DFT results

Crystal; Space group; Functional; Result
Rb2LiOs2O6; R-3; SevenNet-l3i5 (machine-learned potential); unit cell volume (hexagonal axes, Z = 3) 501.2 Å³
Cd5ZnSe6; P-3m1, no. 164; PBE+D3; unit cell volume (Z = 1) 269.6 Å³
CdBeSe2; P41212; r2SCAN+rVV10; "unit cell volume 364.8 Å³; number of atoms in the cell 16"
WMo3N6; P6_322, no. 182; r²SCAN; "unit cell volume 214.4 Å³; number of formula units Z 2; volume per atom 10.72 Å³"
rhombohedral BiAlO3; -; r2SCAN+rVV10; unit cell volume (hexagonal axes, Z = 6) 329.4 Å³
TlYTe4; P4/nmm, no. 129; r2SCAN+rVV10; "unit cell volume 370.7 Å³; number of atoms in the cell 12"
AlBN2; Amm2, no. 38; rVV10; "unit cell volume (Z = 6) 269.2 Å³; volume per atom 11.22 Å³"
Ti2Br3ClI2; Pm, no. 6; r2SCAN+D3(BJ); "unit cell volume 243.7 Å³; number of formula units Z 1; volume per atom 30.46 Å³"
Rb2SrPaTe4; P2/m; r2SCAN+rVV10; unit cell volume (8 atoms) 318.8 Å³
Mn4Fe5; P-3m1, no. 164; r²SCAN; "unit cell volume (9 atoms) 110.5 Å³; volume per atom 12.28 Å³"
ordered Hg0.25Cd0.75S0.875Se0.125; P3m1, no. 156; PBEsol; "unit cell volume 406.4 Å³; number of atoms in the cell 16"
Sc3TiN4; Cmmm; r²SCAN; "unit cell volume 172.6 Å³; number of atoms in the cell 16"
RbCsMgCl4; I4mm, no. 107; PET-OMat-S (machine-learned potential); "unit cell volume 439.7 Å³; number of formula units Z 2"
Cs2PdC2; P-3m1, no. 164; PET-OMAD-S (machine-learned potential); unit cell volume (5 atoms) 141.1 Å³
Sr6AuN; C2/m, no. 12; LDA; unit cell volume (16 atoms) 554.3 Å³
GeSi5N8; Pm; MACE-MPA-0+D3(BJ) (machine-learned potential); "unit cell volume (14 atoms) 150.2 Å³; volume per atom 10.73 Å³"